r2SCAN shifted to the HSE06 gap run on monoclinic Dy₂HgO₄ (space group C2/m) finished: refractive index n (λ → ∞) = 2.06, electronic dielectric constant = 4.26, refractive index at 589 nm = 2.12, optical birefringence (λ → ∞) = 0.140, birefringence at 589 nm = 0.155, Abbe's number = 28